hexagonal LiCeGe (#189)
functional: r2SCAN
remark: the magnetic order is undecided
maximum local magnetic moment: 1.01 Bohr magnetons
saturation magnetization: 0.00 T
modulus of the electron spin polarization P(E<sub>F</sub>): 0.0 %
ferromagnetic stabilization energy relative to the lowest competing magnetic order: -3 meV per magnetic atom

VO (Pbcm)
functional: r²SCAN+U
maximum local magnetic moment: 1.98 Bohr magnetons
saturation magnetization: 0.00 T